Calculated properties

ordered ZnSe0.5Te0.5 (No. 156) was studied in GGA-PBE, where its unit cell volume (4 atoms) equals 106.2 Å³ and its volume per atom equals 26.56 Å³.
Within PET-MAD-S 1.6 (machine-learned potential), body-centered tetragonal tin (No. 139) is found to have a unit cell volume (2 atoms) of 54.00 Å³.
YZnAl (No. 194) was studied in PET-OMAD-S (machine-learned potential), where its unit cell volume (12 atoms) equals 240.1 Å³.
LiGdSn2 (Cmcm) was studied in r²SCAN, where its unit cell volume equals 377.4 Å³ and its number of formula units Z equals 4.
La4Te3 (No. 166) was studied in MACE-MPA-0 (machine-learned potential), where its unit cell volume (hexagonal axes, Z = 3) equals 762.3 Å³.
MnNiF6 (No. 148) was studied in PET-OMat-S (machine-learned potential), where its unit cell volume (hexagonal axes) equals 296.0 Å³ and its number of formula units Z equals 3.
Within HSE06+D3, C10H7As3 (P-1) is found to have a unit cell volume of 552.9 Å³ and a number of formula units Z of 2.
Within Stillinger-Weber (force field), zinc-blende CdS (F-43m) is found to have a unit cell volume (8 atoms) of 198.7 Å³ and a volume per atom of 24.83 Å³.